| compound | space group | method | remark | result |
|---|---|---|---|---|
| hexagonal ScTlSSe | #187 | r2SCAN meta-GGA | - | volume of the conventional unit cell (8 atoms) 196.9 Å³ |
| orthorhombic ordered CdTe₀.₂₅S₀.₇₅ | #25 | HSE06+D3 | - | volume of the conventional unit cell (8 atoms) 211.8 Å³ |
| cubic perovskite KGeI₃ | - | TPSS | - | volume of the conventional unit cell (Z = 1) 204.4 Å³ |
| tetragonal Al₃As₂Bi | #119 | DFT (PBE) | - | volume of the conventional unit cell (12 atoms) 322.2 Å³ |
| Cs2Zn3Si2Se8 | C2 | r2SCAN+rVV10 | - | volume of the conventional unit cell 772.2 Å³; number of atoms in the cell 30 |
| GaAlAsBi | R3m | PET-OMat-S (machine-learned potential) | - | volume of the conventional unit cell (hexagonal axes) 682.7 Å³; number of atoms in the cell 24; volume per atom 28.45 Å³ |
| monoclinic Cu₂HgSiSeS₂Te | #8 | BEEF-vdW | - | volume of the conventional unit cell 376.3 Å³; number of atoms in the cell 16; volume per atom 23.52 Å³ |
| PtMoSe4 | P-3m1 | GFN1-xTB (tight binding) | doubtful: it relaxed to a cell whose proportions differ from the given one's by over 8% | volume of the conventional unit cell 115.5 Å³; number of formula units Z 1; volume per atom 19.26 Å³ |
| orthorhombic MnCoSi | #62 | HSE06 hybrid DFT | doubtful | volume of the conventional unit cell (12 atoms) 147.3 Å³ |
| triclinic Zr₄ZnCdS | #2 | DFT (PBEsol) | - | volume of the conventional unit cell (Z = 2) 278.1 Å³ |
| orthorhombic Cd₂HgS₂Te | #44 | DFT (PBEsol) | - | volume of the conventional unit cell (Z = 2) 332.5 Å³; volume per atom 27.70 Å³ |
| orthorhombic CrF₃ | #63 | r2SCAN+U | - | volume of the conventional unit cell (Z = 12) 662.9 Å³ |
| tetragonal YScSe₂ | #123 | r2SCAN meta-GGA | - | volume of the conventional unit cell (Z = 1) 89.31 Å³; volume per atom 22.33 Å³ |
| rhombohedral K₆SbF₁₂ | #148 | r2SCAN meta-GGA | - | volume of the conventional unit cell (hexagonal axes) 1184 Å³; number of atoms in the cell 57 |
| rhombohedral Hg₄SnSe₅ | #166 | r2SCAN meta-GGA | - | volume of the conventional unit cell (hexagonal axes, 30 atoms) 730.3 Å³ |
| orthorhombic SrCa₂Ru₂O₇ | #36 | r2SCAN+rVV10 | - | volume of the conventional unit cell 591.4 Å³; number of formula units Z 4 |